Calculated properties

Formula, Space group, Theory, Result
orthorhombic lanthanum gadolinium vanadium oxide LaGd3V4O16, "C222, No. 21", DFT (r2SCAN), nearest-neighbour bond length d(V–O) 1.71 Å; nearest-neighbour bond length d(Gd–O) 2.33 Å; nearest-neighbour bond length d(La–O) 2.44 Å
Rb2NaCeAt6, Fm-3m, r2SCAN+rVV10, nearest-neighbour bond length d(Na–At) 3.12 Å; nearest-neighbour bond length d(Ce–At) 3.18 Å; nearest-neighbour bond length d(Rb–At) 4.45 Å
monoclinic hafnium niobium carbide Hf5NbC6, "C2/m, No. 12", DFT (r2SCAN), nearest-neighbour bond length d(Nb–C) 2.28 Å; nearest-neighbour bond length d(Hf–C) 2.30 Å
HfTiO4, P21212, DFT (r2SCAN), nearest-neighbour bond length d(Ti–O) 1.89 Å; nearest-neighbour bond length d(Hf–O) 2.01 Å
orthorhombic PuGeON, "Pmmn, No. 59", DFT (r2SCAN), nearest-neighbour bond length d(Ge–N) 2.02 Å; nearest-neighbour bond length d(Pu–O) 2.21 Å
orthorhombic LaPd5Sn2 intermetallic, "Immm, No. 71", DFT (r2SCAN), nearest-neighbour bond length d(Pd–Sn) 2.63 Å; nearest-neighbour bond length d(La–Pd) 2.91 Å
monoclinic tantalum vanadium germanide TaVGe4, "C2/m, No. 12", DFT (r2SCAN), nearest-neighbour bond length d(V–Ge) 2.67 Å; nearest-neighbour bond length d(Ta–Ge) 2.74 Å
Co(H3PO4)2(H2PO4)2, P-1, r2SCAN+U+rVV10, nearest-neighbour bond length d(H–O) 0.98 Å; nearest-neighbour bond length d(P–O) 1.51 Å; nearest-neighbour bond length d(Co–O) 2.07 Å